Calculated properties

[r2SCAN+rVV10] Cl6 Fr1 Os1 (space group C2/c): sizes of spin moments (with spin-orbit coupling, Os) = 1.56 μB
[r2SCAN] CsCl-type CeHg (space group Pm-3m): sizes of spin moments (with spin-orbit coupling, Ce) = 1.20 μB
[r2SCAN+U] Cl6 Ga1 Np1 Pb1 (space group P-31c): sizes of spin moments (with spin-orbit coupling, Np) = 3.57 μB, net spin moment (with spin-orbit coupling) = 3.88 μB per formula unit
[r2SCAN] Ta3 Ti1 (space group P4/mmm): sizes of spin moments (with spin-orbit coupling, Ti) = 0.64 μB
[r2SCAN] Fr3ZnF6 (space group Fm-3m): sizes of spin moments (with spin-orbit coupling, Zn) = 0.23 μB, net spin moment (with spin-orbit coupling) = 0.94 μB per formula unit
[r2SCAN] Cu1 Pd6 Pt1 (space group P4/mmm): sizes of spin moments (with spin-orbit coupling, Pt) = 0.24 μB, net spin moment (with spin-orbit coupling) = 1.52 μB per formula unit
[r2SCAN+rVV10] Br6 Cs1 Li1 Np1 (space group P-31c): sizes of spin moments (with spin-orbit coupling, Np) = 2.82 μB
[r2SCAN+rVV10] At6 K3 Yb1 (space group C2): sizes of spin moments (with spin-orbit coupling, Yb) = 0.42 μB, net spin moment (with spin-orbit coupling) = 0.49 μB per formula unit
[r2SCAN] O3 Pu1 Sr1 (space group Pnma): sizes of spin moments (with spin-orbit coupling, Pu) = 3.40 μB, net spin moment (with spin-orbit coupling) = 3.84 μB per formula unit
[r2SCAN+rVV10] Sb1 V1 W1 (space group I4/mmm): sizes of spin moments (with spin-orbit coupling, V) = 0.60 μB
[r2SCAN] Fe3 Mg2 Sb1 (space group R-3m): sizes of spin moments (with spin-orbit coupling, Fe) = 2.69 μB
[r2SCAN] Cr1 Nb2 Pt9 (space group P4/mmm): sizes of spin moments (with spin-orbit coupling, Cr) = 3.55 μB, net spin moment (with spin-orbit coupling) = 4.24 μB per formula unit
[r2SCAN+U] Br6 In1 Np1 Rb2 (space group P21/c): sizes of spin moments (with spin-orbit coupling, Np) = 3.65 μB, net spin moment (with spin-orbit coupling) = 3.88 μB per formula unit
[r2SCAN+U] Ac1 As1 Cr1 O6 (space group C2): sizes of spin moments (with spin-orbit coupling, Cr) = 1.68 μB
[r2SCAN+U] O5 P1 W1 (space group C2/c): sizes of spin moments (with spin-orbit coupling, W) = 0.43 μB
[r2SCAN+rVV10] GaUCl6 (space group C2/m): sizes of spin moments (with spin-orbit coupling, U) = 1.03 μB